Compound, Symmetry, measured, Functional, Compression modulus [GPa]
Ag4F3, Amm2, -, DFT-r2SCAN, 71
CuNi2P2O8, P-1, -, r2SCAN+U, 106
W4TaZrHf2Si4, Amm2, -, PET-MAD-S 1.6 (machine-learned potential), 196
rhombohedral BiAgSe2, -, -, DFT-r2SCAN, 61
AgPd, P6_3/mmc, -, DFT-r2SCAN, 142
PuSrO4, C2/m, -, DFT-r2SCAN, 134
Y3NiZn2Al3, P-62m, -, SevenNet-0 (machine-learned potential), 77
chalcopyrite InCuS2, -, bulk modulus 71.1 GPa (chalcopyrite), DFT-r2SCAN, 74
YGaK2O4, P2/m, -, HISS+SOC, 108
MnAu3Zn2, P4/mmm, -, DFT-r2SCAN, 130
CuSbSe, Pmn21, -, DFT-r2SCAN, 73
GaBiCaB2O7, Cmm2, -, DFT-r2SCAN, 153
Pt3RhTa4, C2/m, -, DFT-r2SCAN, 265
ordered CsNaMg0.5Zn0.5O2, C2, -, MACE-MPA-0 (machine-learned potential), 43
Y4Mg5Co2, P2/m, -, DFT-r2SCAN, 43
Sc3CoAg2, Cmmm, -, DFT-r2SCAN, 91
ZnAg8, I4/mmm, -, DFT-r2SCAN, 105
Dy2Fe12As7, P-6, -, DFT-r2SCAN, 108
ordered Hg0.4Zn0.6S, R3m, -, SevenNet-l3i5 (machine-learned potential), 59
Nb2BC, Cmcm, -, DFT-r2SCAN, 273
ScTi3Ru4, Pmmm, -, DFT-r2SCAN, 208
Ba2Au4GaSi3, P-4m2, -, DFT-r2SCAN, 82
Al5SrBa4Ge, P-6m2, -, DFT-r2SCAN, 34
AlZr3, Pm-3n, -, DFT-PBEsol, 106